When Ba5(BO3)3(CN) (C2221) is calculated with DFT-r2SCAN (remark: signs depend on the cell's orientation), the electronic EO coefficient r$_{63}$^el is -0.21 pm/V, the electronic EO coefficient r$_{52}$^el is -0.22 pm/V and the electronic EO coefficient r$_{41}$^el is -0.22 pm/V.
When Mg$_{3}$CdTe$_{4}$ (P$\bar{4}$m2, #115) is calculated with r2SCAN and r2SCAN+rVV10 (remark: signs depend on the cell's orientation), the electronic EO coefficient r$_{51}$^el is 2.43 pm/V and the electronic EO coefficient r$_{13}$^el is 2.40 pm/V.
When HfW2O8 (P213) is calculated with DFT-r2SCAN (remark: signs depend on the cell's orientation), the electronic EO coefficient r$_{41}$^el is 0.18 pm/V.
We ran r2SCAN and r2SCAN+rVV10 on YAsS3 (Ama2) (remark: signs depend on the cell's orientation) and found that its electronic EO coefficient r$_{42}$^el is 1.11 pm/V, its electronic EO coefficient r$_{23}$^el is 1.09 pm/V, its electronic EO coefficient r$_{33}$^el is 1.22 pm/V, its electronic EO coefficient r$_{51}$^el is 0.75 pm/V and its electronic EO coefficient r$_{13}$^el is 0.78 pm/V.
We ran r2SCAN and r2SCAN+rVV10 on GaPSe$_{2}$S$_{2}$ (P222, #16) (remark: signs depend on the cell's orientation) and found that its electronic EO coefficient r$_{52}$^el is 1.32 pm/V, its electronic EO coefficient r$_{41}$^el is 1.23 pm/V and its electronic EO coefficient r$_{63}$^el is 1.13 pm/V.
When Rb$_{5}$Li$_{6}$B$_{11}$O$_{22}$ (C2, #5) is calculated with DFT-r2SCAN (remark: signs depend on the cell's orientation), the electronic EO coefficient r$_{41}$^el is 0.05 pm/V, the electronic EO coefficient r$_{12}$^el is 0.09 pm/V, the electronic EO coefficient r$_{52}$^el is 0.05 pm/V, the electronic EO coefficient r$_{61}$^el is 0.09 pm/V, the electronic EO coefficient r$_{22}$^el is -0.14 pm/V and the electronic EO coefficient r$_{43}$^el is 0.07 pm/V.
We ran DFT-r2SCAN on Na$_{5}$Y$_{4}$Si$_{4}$O$_{16}$F (I$\bar{4}$, #82) (remark: signs depend on the cell's orientation) and found that its electronic EO coefficient r$_{63}$^el is 0.01 pm/V, its electronic EO coefficient r$_{41}$^el is 0.01 pm/V, its electronic EO coefficient r$_{13}$^el is 0.06 pm/V and its electronic EO coefficient r$_{51}$^el is 0.06 pm/V.
We ran DFT-r2SCAN on Mg$_{2}$ZnWN$_{4}$ (I$\bar{4}$2m, #121) (remark: signs depend on the cell's orientation) and found that its electronic EO coefficient r$_{41}$^el is 1.21 pm/V and its electronic EO coefficient r$_{63}$^el is 1.02 pm/V.
When Zr3GeO8 (I-42m) is calculated with DFT-r2SCAN (remark: signs depend on the cell's orientation), the electronic EO coefficient r$_{41}$^el is -0.69 pm/V and the electronic EO coefficient r$_{63}$^el is -0.64 pm/V.